DFT results

[PBEsol] SnPdEu [No. 62]: energy to lift an f electron into the empty bands, in the Hubbard-I limit = 0.5 eV
[PBEsol] EuSeO₃ [No. 2]: energy to lift an f electron into the empty bands, in the Hubbard-I limit = 2.5 eV